Computed values

lithium thallium gallium oxide Li<sub>2</sub>TlGaO<sub>4</sub> (I-42m); DFT (r2SCAN); formation energy per atom -1.73 eV atom⁻¹
layered α-LiAlO<sub>2</sub>; DFT (PBEsol); a 2.803 Å; lattice constant c 14.19 Å; density ρ 3.401 g cm⁻³; mean distance to the closest neighbouring atom 1.962 Å; mean interatomic distance between aluminum and its 6 nearest neighbouring atoms 1.915 Å [experiment: a = 2.801, c = 14.214 Å (α, NaHF2 type), density = 3.41 g/cm³ (α)]
thallium chloride TlCl (Cmcm); r2SCAN+rVV10; exfoliation energy (E<sub>exf</sub>) 20.9 meV/Å²
quartz (SiO<sub>2</sub>) (P3<sub>2</sub>21); PET-OMat-S (machine-learned potential); lowest ω<sub>opt</sub>(Γ) (< 0 if imaginary) 120.4 1/cm; isotropic average of the lattice thermal conductivity tensor at 300 K 5.615 W/(m·K); basal-plane (⊥ c) lattice thermal conductivity at T = 300 K 4.445 W/(m·K); κ<sub>L</sub> along the c axis at 300 K 7.956 W/(m·K); average κ<sub>L</sub> at 300 K (isotopically pure) 5.628 W/(m·K) [experiment: thermal conductivity = 8.8 W/(m K) (quartz, 283 K), thermal conductivity = 6 W/(m K) (low quartz, single crystal, in the basal plane, 298 K), thermal conductivity = 10.4 W/(m K) (low quartz, single crystal, along c, 298 K)]
intermetallic RuRhAl<sub>2</sub> (P4/mmm); DFT (PBEsol); lowest ω<sub>opt</sub>(Γ) (< 0 if imaginary) 152.7 1/cm; phonon contribution to the basal-plane electrical resistivity at 300 K 4.356 micro-ohm cm; phonon resistivity ρ<sub>ph</sub> parallel to c at T = 300 K 5.521 micro-ohm cm; dimensionless electron–phonon coupling λ<sub>el</sub>-ph 0.167; mean free path l<sub>e</sub> of conduction electrons at 300 K 25.51 nm
Ga<sub>2</sub>(BO<sub>3</sub>)F<sub>3</sub> (P2<sub>1</sub>2<sub>1</sub>2); DFT (r2SCAN); density ρ 5.03 g cm⁻³; energy relative to competing phases 18 meV/atom; cohesion energy 5.16 eV atom⁻¹
B2P2O7F2 (P1); DFT (r2SCAN); calculated direct gap E<sub>g</sub>^dir 7.18 eV
thallium silver mercury telluride TlAgHgTe<sub>2</sub> (Pnma); DFT (r2SCAN); density ρ 8.26 g cm⁻³; energy relative to competing phases 14 meV/atom; cohesion energy 2.21 eV atom⁻¹
BaPbBr<sub>2</sub>F<sub>2</sub> (P4mm); r2SCAN+rVV10; magnetization M 0.00 μB per atom
MgSc<sub>2</sub>Te<sub>2</sub>I<sub>4</sub> (C2/m); r2SCAN+rVV10; electron effective mass for density of states calculations 2.05 m_0; smallest principal value of the conduction-band effective mass tensor 0.36 m_0; m*<sub>e</sub> along the heaviest axis 27.71 m_0; interband spacing to the next-higher band at the electron band edge 0.35 eV; hole DOS mass 1.28 m_0; smallest principal effective mass of holes 0.24 m_0
SrAsH (R3m); DFT (r2SCAN); magnetization M 0.00 μB per atom
CdI2-type MgBr<sub>2</sub>, two-dimensional (2D) nanosheet, 4-layer-thick film; PBE+D3; cleavage energy 0.27 J/m^2
MgGe<sub>2</sub>As<sub>2</sub>S<sub>2</sub> (P-3m1); r2SCAN+rVV10; average volume per atom 22.4 Å³/atom
VAlNAs (P3m1); DFT (r2SCAN); formation energy per atom -0.52 eV atom⁻¹
crystal of SnSe grown at anion share 1 and a temperature of 300 °C, with sodium doping of 10^17 per cm³; VASP (PBEsol with hybrid band edges); log10 of the hole concentration in cm⁻³ 18.01; log₁₀ solid solubility (cm⁻³) 19.42; dopant supersaturation -0.441 eV
HfSiSe4 (I41/amd); PBE0@PBE; calculated band gap E<sub>g</sub> 2.29 eV